Calculated properties

r2SCAN+U run on 2H-CuAlO2 (P63/mmc) finished: net moment = 0.00 μB/formula unit
r2SCAN run on triclinic CrSn₄Ti₂ (P1̄) finished: net moment = 0.04 μB/formula unit
HSE06+D3 run on tetragonal platinic oxide (I4/m) finished: net moment = 0.00 μB/formula unit
r2SCAN run on cubic AsCo₃Fe₄ (Im3̄m) finished: net moment = 16.7 μB/formula unit
PBE run on tetragonal LuNi₄P₂ (P4₂/mnm) finished: net moment = 0.00 μB/formula unit
r2SCAN+rVV10 run on trigonal Cl₁₂Mg₃W₂ (P3̄1m) finished: net moment = 0.00 μB/formula unit
r2SCAN run on monoclinic Hf₇N₁₀Y₂ (C2/m) finished: net moment = 0.00 μB/formula unit
PBEsol run on tetragonal Pd₈SSi (P4̄) finished: net moment = 0.00 μB/formula unit